DFT results

rhombohedral ScZrP2 (space group No. 166) was studied in hybrid DFT (HSE06), where its computed band gap equals 0.00 eV.
Within r2SCAN+U, trigonal KPbCeBr6 (space group No. 163) is found to have a nearest neighbours (Ce–Br) of 2.93 Å, a nearest neighbours (Pb–Br) of 3.04 Å and a nearest neighbours (K–Br) of 3.32 Å.
Within r2SCAN+rVV10, the hexagonal LaGa2 (10-11)/hexagonal BaAgP (10-12) interface (remark: this method failed a lab check: work of separation) is found to have a work of separation of 1.78 J/m².
Within r2SCAN + SOC, tetragonal Hf2VNi9 (space group No. 123) is found to have an orbital moments (spins along c, V) of -0.015 μB.